Crystal, Space group, Method, Result
YAgGa, #12, DFT (r2SCAN), electronic density of states at the Fermi level N(E_F) 0.43 per eV per atom
MnFe, Cmmm, DFT (r2SCAN), V/N 13 Å³/atom